DFT results

1. trigonal calcium astatide (space group #164), (0001) plane strained biaxially by +2%: DFT-PBEsol hole effective mass (harmonic mean over directions) 0.566 m0
2. cubic Ti2CoCu intermetallic (space group #225): r2SCAN+SOC mL(Ti) with spins along the a direction -0.008 μB, mL(Co) with spins along the a direction 0.048 μB, mL(Cu) with spins along the a direction 0.005 μB
3. tetragonal Hg2CuBS4 (space group #82): DFT-r2SCAN static relative permittivity 19.0
4. trigonal CaMg3Zn8 intermetallic (space group #156): DFT-r2SCAN real dielectric function ε1(633 nm) -22, ε2 at 633 nm 30
5. rhombohedral BiSbTe3 (space group #160), electrons in the conduction band: r2SCAN+SOC (remark: The undoped crystal's own electrons and holes change the coefficient by 10 μV/K or more up to 10¹⁹ per cm³ at 300 K, up to 10¹⁹ at 600 K and up to 10²⁰ at 900 K, and the second set's often at heavier doping and lower temperature too. Those values, of which some even have their sign reversed, hang on the gap, and on giving electrons and holes the same relaxation time. r2SCAN usually makes a gap too narrow. HSE06 gives these bands a gap of 0.06 eV) S (600 K, doping 1e+18 cm⁻³) 19 μV/K, S (600 K, doping 1e+19 cm⁻³) -28 μV/K, S (600 K, doping 1e+20 cm⁻³) -97 μV/K, S (600 K, doping 1e+21 cm⁻³) -60 μV/K
6. Ti2Fe4Ga3 (space group P-3m1): DFT-r2SCAN K0 124 GPa
7. tetragonal lithium zinc silicide Li5ZnSi2 (space group #122): DFT-r2SCAN average volume per atom 14.0 Å³ per atom
8. orthorhombic LaCuZnAl2 intermetallic (space group #44): DFT-r2SCAN σ_abs/V for a small spherical nanoparticle in water at λ = 400–700 nm 16 μm²/μm³, σ_abs/V for a small spherical nanoparticle in water at λ = 700–1350 nm 6.2 μm²/μm³
9. hexagonal rhenium iron germanide ReFeGe (space group #194), keeping the MnFeGe lattice: WC near-Fermi-level density of states (DOS, window half-width ≈ 0.2 eV) 1.265 states/eV per atom, DOS spin polarization near EF -7.60 %, largest atomic spin magnetic moment 1.445 μB
10. monoclinic Mo4Ti2Ge3C3 (space group #15): DFT-r2SCAN bulk resistivity times mean free path along the axis where the product is largest 18.3 ×10⁻¹⁶ Ω m²
11. rhombohedral Sc4NiRh2Ag intermetallic (space group #166): DFT-r2SCAN (remark: metallic, and in good metals electrons carry most of the heat) K/G 3.06, P-wave velocity VP 5.14 km/s, transverse elastic wave velocity vt 2.45 km/s, average acoustic velocity 2.76 km/s, θD 319 K, κph,min 0.84 W/(m·K)
12. GaPSe4 (space group I-4), at 300 K: r2SCAN+rVV10 50% thermal conductivity accumulation frequency 38 cm^-1, 90% thermal conductivity accumulation frequency 85 cm^-1
13. orthorhombic lithium magnesium chloride Li2MgCl4 (space group #65): PBEsol+D3(BJ) mean high-frequency relative permittivity 2.903, directionally averaged long-wavelength refractive index 1.704
14. tetragonal Sc4NiZn3 intermetallic (space group #123): DFT-r2SCAN ⟨V_Bader⟩(Sc) 11.9 Å^3, ⟨V_Bader⟩(Ni) 22.4 Å^3, ⟨V_Bader⟩(Zn) 23.9 Å^3
15. monoclinic mercury protactinium bromide Hg2PaBr4 (space group #12): r2SCAN+rVV10 shifted to the HSE06 gap calculated absorption onset relative to the band gap 0.38 eV, photon energy at which the direct absorption coefficient reaches 10 μm⁻¹ 3.63 eV, absorption coefficient at 589 nm from direct transitions 3.8 per μm, theoretical maximum power conversion efficiency of a 0.5 μm thick solar cell from direct absorption 24.7 %
16. Rh7Pt2 (space group P-31m): r2SCAN, from the optical spectrum ħω_p (Drude) 8.20 eV
17. orthorhombic Ag2CuSn intermetallic (space group #47): DFT-HSE06 (remark: doubtful: it relaxed to a cell whose proportions differ from the given one's by over 8%) near-Fermi-level density of states (DOS, window half-width ≈ 0.2 eV) 0.249 states/eV per atom, average vF 12.98 10⁵ m/s
18. monoclinic TiGe2O6 (space group #15): DFT-r2SCAN F_vib(50 K) 78 meV atom⁻¹, F_vib(100 K) 77 meV atom⁻¹, F_vib(200 K) 69 meV atom⁻¹, F_vib(298 K) 54 meV atom⁻¹, F_vib(600 K) -26 meV atom⁻¹, F_vib(1000 K) -185 meV atom⁻¹
19. rhombohedral CrSbSe2 (space group #166): DFT-HSE06 calculated bandgap energy 0.00 eV
20. tetragonal Pd7Al2Sn intermetallic (space group #139): DFT-r2SCAN (remark: metallic, and in good metals electrons carry most of the heat) K/G 3.28, P-wave velocity VP 4.74 km/s, transverse elastic wave velocity vt 2.21 km/s, average acoustic velocity 2.48 km/s, θD 293 K, κph,min 0.80 W/(m·K)
21. tetragonal YTaRu4Sn2 intermetallic (space group #123), temperature: 300: Boltzmann equation in r2SCAN average relative linewidth ⟨Γ/ω⟩ at room temperature from the r2SCAN phonon Boltzmann equation 0.35 %, wave-like tunneling fraction of the lattice thermal conductivity at room temperature from the Boltzmann transport equation with r2SCAN 1.04 %
22. cubic tin germanide SnGe7 (space group #215), isolated P solute atom: DFT-r2SCAN (remark: it replaces Sn) heat of solution ΔH_sol at the solubility limit 0.37 eV, volume difference relative to the pure host -9.5 Å³ per solute atom
23. monoclinic Fe2Y2Si2C (space group #12): DFT-r2SCAN (remark: without LO-TO splitting) highest optical phonon frequency at Γ 829 cm^-1
24. Sr-åkermanite (distrontium magnesium disilicate) (space group #113), (201) facet: DFT-r2SCAN specific surface energy 1.21 J m-2